Computed values

With r²SCAN+rVV10, we obtain for CaHf3S6 (space group C2/m) an elastic shear modulus of 39 GPa and an elastic modulus (E) of 96 GPa.